{"formula": "MoRu₃Ga₂", "sg": "P4/mmm", "xc": "r2SCAN", "quadrupole coupling size (Ga) [MHz]": 3.59, "highest NQR line (Ga) [MHz]": 1.80}
{"formula": "LiGd₂SiB₃O₁₀", "sg": "P2₁", "xc": "HSE06", "calculated least direct gap [eV]": 6.83}